Simulation summary

With PBEsol, harmonic, we obtain for ordered Hf<sub>0.5</sub>Ti<sub>0.5</sub>Os (P4/mmm, No. 123) a PBEsol first phonon gap edge ratio (upper/lower, 1 if gapless) of 1, a ZPE (PBEsol) of 32.7 meV/atom, a vibrational entropy at 298 K (PBEsol) of 63.0 J/(mol K) and a constant-volume heat capacity at 298 K (PBEsol, harmonic approximation) of 46.8 J/(mol K).

With PBEsol, harmonic, we obtain for tetragonal TlInTe<sub>2</sub> (element: Tl) a PBEsol first phonon gap edge ratio (upper/lower, 1 if gapless) of 1.18, a ZPE (PBEsol) of 14.9 meV/atom, a vibrational entropy at 298 K (PBEsol) of 215.2 J/(mol K), a constant-volume heat capacity at 298 K (PBEsol, harmonic approximation) of 98.0 J/(mol K), an average Tl vibrational frequency (PBEsol) of 37 cm-1 and a one-dimensional root mean square displacement of thallium atoms at 298 K (PBEsol) of 0.196 Å.

Calculations on fluorite-type ScH<sub>2</sub> (Fm-3m, No. 225) (element: H) with PBEsol, harmonic yield a PBEsol first phonon gap edge ratio (upper/lower, 1 if gapless) of 3.13, a ZPE (PBEsol) of 151.2 meV/atom, a vibrational entropy at 298 K (PBEsol) of 27.9 J/(mol K), a constant-volume heat capacity at 298 K (PBEsol, harmonic approximation) of 29.7 J/(mol K), an average H vibrational frequency (PBEsol) of 1109 cm-1 and a one-dimensional root mean square displacement of hydrogen atoms at 298 K (PBEsol) of 0.132 Å.

Calculations on L12 LuAl<sub>3</sub> (Pm-3m, No. 221) (element: Al) with PBEsol, harmonic yield a PBEsol first phonon gap edge ratio (upper/lower, 1 if gapless) of 1, a ZPE (PBEsol) of 39.3 meV/atom, a vibrational entropy at 298 K (PBEsol) of 110.4 J/(mol K), an average Al vibrational frequency (PBEsol) of 241 cm-1, a mean force constant of Al (PBEsol) of 96 N/m and a one-dimensional root mean square displacement of aluminum atoms at 0 K (PBEsol) of 0.0531 Å.